First-principles data

- B5PAs2Sb2 (Imm2, #44): PET-OMat-S (machine-learned potential) lowest optical phonon at the zone centre (negative if imaginary) 108.7 cm⁻¹, mean lattice thermal conductivity at 300 K 140.3 W/(m K), mean lattice thermal conductivity at 300 K with a single isotope of each element 162.8 W/(m K)
- PmHICl (R3m): r2SCAN+rVV10 (remark: 4f levels left out) energy above hull 9 meV/atom, density 5.23 g/cm³, formation energy with spin-orbit coupling -1.757 eV/atom
- Ni2SnSb (P-6m2, #187): PBEsol+DMFT largest lasting moment of a d shell in the paramagnet 0.065 μB, largest instantaneous moment of a d shell 0.965 μB, mass enhancement of the quasiparticles 1.226
- MgZn2BeO4 (I-42m, #121), CB electrons: r2SCAN + spin-orbit coupling highest power factor over relaxation time (300 K) 2.3 ×10¹⁰ W/(m K² s), highest power factor over relaxation time (600 K) 6.5 ×10¹⁰ W/(m K² s), highest power factor over relaxation time (900 K) 12 ×10¹⁰ W/(m K² s)